Computed values

crystal & symmetry & functional & result \\
\hline
Ag8CaTe6 & R-3, #148 & r2SCAN+rVV10 & g(EF) 0.50 per eV per atom \\
Cr2TiV6 & C2/m, #12 & DFT (r2SCAN) & EFG tensor eigenvalue Vzz for Ti -1.90 ×10²¹ V/m²; electric field gradient asymmetry η at the titanium nucleus 1; modulus of the titanium nuclear quadrupole coupling e²Qq/h 11.4 MHz; highest Ti NQR frequency 2.17 MHz; EFG tensor eigenvalue Vzz for Cr -0.91 ×10²¹ V/m²; electric field gradient asymmetry η at the chromium nucleus 0.96 \\
Bi2MnO4 & P4_2/mbc, #135 & r2SCAN+U & ρ_calc 7.46 g/cm³; formation energy with respect to competing phases 24 meV/atom \\
MnRh2W & I4/mmm, #139 & DFT (r2SCAN) & average Bader charge of W 0.77 e; average Bader charge of Mn 0.67 e; average Bader charge of Rh -0.72 e \\
CaMg6MnO8 & P4/mmm, #123 & r2SCAN+U & distance to the convex hull 75 meV/atom; ρ_calc 3.75 g/cm³ \\
AuY2Zn2 & C2/m, #12 & DFT (r2SCAN) & ρ × λ (worst axis) 25.6 ×10⁻¹⁶ Ω m² \\
CaHfV2O8 & I-4m2 & DFT (r2SCAN) & distance to the convex hull 5 meV/atom; cohesive energy 6.44 eV/atom; ρ_calc 4.98 g/cm³; heat of formation with spin-orbit effects included -3.066 eV/atom \\
Nb5Sb2V & P-4m2, #115 & DFT (r2SCAN) & mean Bader basin volume V_Bader of Nb 16.7 Å3; mean Bader basin volume V_Bader of V 13.1 Å3; mean Bader basin volume V_Bader of Sb 23.2 Å3 \\